Calculated properties

r2SCAN+U shifted to the HSE06 gap run on SrMn(PO4)2 [C2/m, no. 12] finished: refractive index at long wavelengths = 1.89, electronic permittivity = 3.57, refractive index at 589 nm = 1.96, birefringence at long wavelengths = 0.047, birefringence at 589 nm = 0.065, Abbe number = 15
r2SCAN+rVV10 run on RaCeCuS3 [Cmcm] finished: energy above hull = 0.0 meV/atom, cohesive energy = 5.16 eV/atom, density = 5.78 g/cm³, formation energy with spin-orbit coupling = -1.924 eV/atom
r2SCAN+U run on FeBPO4(OH)2 [P3_221, no. 154] finished: mean electron effective mass = 29.00 m_e
r2SCAN meta-GGA run on CaMgAg [Cmcm] finished: unscreened plasma energy of free electrons = 5.42 eV, least unscreened plasma energy over polarisations = 4.59 eV, lowest plasmon = 8.97 eV, plasmonic quality −ε1/ε2 at 633 nm = 1.6, sunlight absorbed by an opaque piece = 22 %, daylight through a 10 nm film = 42 %
dielectric-dependent PBE0 run on 1L-MoSe2 channel with an a-Nb0.9Si0.1O2.45 dielectric (remark: a learned potential made the glass; this method failed its lab check) finished: calculated insulator gap = 5.219 eV
r2SCAN meta-GGA run on Na4Cr2O8·3H2O [Fdd2, no. 43] finished: elastic constant (C11) = 69.5 GPa, elastic constant (C12) = 23.6 GPa, elastic constant (C13) = 26.4 GPa, elastic constant (C22) = 46.2 GPa, elastic constant (C23) = 25.2 GPa, elastic constant (C33) = 51.9 GPa
DFT-LDA run on As2Se3 [P-3m1, no. 164], nanosheet, 3-layer finished: surface ionization energy = 5.29 eV
HSE06 + spin-orbit coupling run on In2Te5 [I4/m, no. 87], holes finished: Seebeck coefficient at 900 K (doping 1e+18 per cm³) = 711 μV/K, Seebeck coefficient at 900 K (doping 1e+19 per cm³) = 515 μV/K, Seebeck coefficient at 900 K (doping 1e+20 per cm³) = 317 μV/K, Seebeck coefficient at 900 K (doping 1e+21 per cm³) = 121 μV/K
r2SCAN meta-GGA run on Pr5Sn3 [P6_3/mcm, no. 193] finished: electrons outside the atoms per formula unit = 0.08
r2SCAN meta-GGA run on CuAu2Zn8 [C2/m, no. 12] finished: width of hyperbolic range = 0.00 eV, mean interband ε2 from 800 to 2500 nm = 44
r2SCANh run on CsHf6O2(CN2)3F15 [Cm] finished: calculated least direct gap = 4.69 eV, calculated band gap with spin-orbit coupling = 4.68 eV, density = 5.25 g/cm³, energy above competing phases = 34 meV/atom
r2SCAN+rVV10 run on InSbSe3 [Pnma, no. 62], 121Sb Mössbauer parameters finished: isomer shift against InSb (Sb) = -5.75 mm/s, quadrupole coupling (Sb) = 7.96 mm/s, field gradient Vzz (Sb) = -18.1 ×10²¹ V/m², field gradient's asymmetry (Sb) = 0.15
Eliashberg theory (on r2SCAN's linear response, with PBEsol's spin-orbit correction) run on Ti2NbTe6 [P-31m, no. 162], spin-orbit: if heavy finished: coherence length without defects = 141 nm, spread of the superconducting gap over the Fermi surface in r2SCAN, with any correction for spin-orbit coupling = 65 %, product of λ and the phonons' mean square energy in r2SCAN, with any correction for spin-orbit coupling = 109 meV²
r2SCAN + spin-orbit coupling run on Na2MgPo2 [Ibam, no. 72] finished: valence spin splitting = 0.00 meV, valence spin splitting coefficient α = 0.00 eV Å, conduction spin splitting = 0.00 meV, conduction spin splitting coefficient α = 0.00 eV Å
r2SCAN meta-GGA run on Ba3Au2Ge2 [Immm] finished: mean interband ε2 from 800 to 2500 nm = 18
r2SCAN meta-GGA run on Sc2Co7 [C2/m, no. 12] finished: mean Bader basin volume (Sc) = 10.2 Å³, mean Bader basin volume (Co) = 13.7 Å³